Computed values

KCuZnTe₂ (I-4m2, No. 119) was studied in HSE06 under pressure (with r2SCAN's cells and pressures), where its dE_g/d(ln V) (HSE06) equals -2.92 eV and its derivative of the minimum direct HSE06 bandgap with respect to ln V equals -3.39 eV. As measured, AlN (P63mc) at ambient pressure has a shear modulus of 131 GPa (ceramic, average over several tests, plate impact tests) and a C13 of 98.9 GPa (single crystal, ultrasonic pulse-echo). As measured, AlN (hexagonal, P63mc) at ambient pressure has a Young's modulus of 350 GPa (ceramic). As measured, AlN (wurtzite, P63mc) at ambient pressure has a C11 of 411 GPa (single crystal, Brillouin scattering) and a C12 of 149 GPa (298 K). Within PBEsol, AlN (at p = 20 GPa) is found to have a G_H of 117.8 GPa, an E_Hill of 309.4 GPa, an elastic stiffness constant C11 of 456.2 GPa, an elastic stiffness constant C12 of 219.7 GPa and an elastic stiffness constant C13 of 186.5 GPa. Ga2AlAsSb2 (P3m1) (+1% biaxial strain in the (0001) plane) was studied in PBEsol, where its min. optical phonon freq. at Γ (imag. as negative) equals 41.02 cm^-1. Zr₂Ir₆B (Fm-3m, No. 225) was studied in r2SCAN, where its density equals 17.01 g/cm3, its cohesion energy equals 7.59 eV/atom and its N(E_F) equals 0.358 per eV per atom.